First-principles data

ZnHg₂Te₃ (C2) by r²SCAN+SOC -> conventional cell volume (Z = 2) 369.3 Å³
ThSrSb (P4/nmm) by r²SCAN+rVV10 -> volume of the unit cell (6 atoms) 205.2 Å³
Na₂Ga₂GeSn (P6̄m2) by PBEsol+SOC -> unit cell volume 124.4 Å³, number of atoms in the cell 6
tetragonal TlInSe2 (I4/mcm) by DFT (PBEsol) -> unit cell volume 434.7 Å³, number of atoms in the cell 16, volume per atom 27.17 Å³
Nb3CuAu2Zn6 (Cmmm) by r²SCAN+SOC -> volume of the unit cell 365.8 Å³, number of formula units Z 2
Zn₂BaGe₂O₇ (Cmcm) by MACE-MPA-0 (machine-learned potential) -> conventional cell volume 756.8 Å³, number of formula units Z 4
BiAgP₂Se₆ (P312) by r2SCAN meta-GGA -> cell volume V (10 atoms) 281.7 Å³
GaIrZrMg (F4̄3m) by HSE06 hybrid DFT -> unit cell volume 261.2 Å³, number of atoms in the cell 16
NbMoS₄ (P6̄m2) by DFT-LDA -> cell volume V (Z = 1) 104.6 Å³, volume per atom 17.44 Å³
BaAgAuF6 (C2) by revPBE0 -> volume of the unit cell (18 atoms) 366.3 Å³
Sn₂SrAs₂ (R3̄m) by rev-vdW-DF2 -> unit-cell volume (hexagonal axes, Z = 3) 421.2 Å³
SnBi₂Zr₃ (Cmcm) by HSE06 hybrid DFT -> unit cell volume (Z = 4) 591.0 Å³
WC-type NbN (P-6m2) by DFT-LDA -> unit cell volume (Z = 1) 20.96 Å³, volume per atom 10.48 Å³
Sr3Ca2Bi2O2 (P-4m2) by vdW-DF-cx -> cell volume 239.7 Å³, number of atoms in the cell 9
chalcopyrite GaCuS₂ (I4̄2d) by PET-MAD-S 1.6+D3(BJ) (machine-learned potential) -> volume of the unit cell 293.3 Å³, number of atoms in the cell 16
rock-salt SrTe by optB88-vdW -> volume of the conventional unit cell (8 atoms) 297.8 Å³, volume per atom 37.23 Å³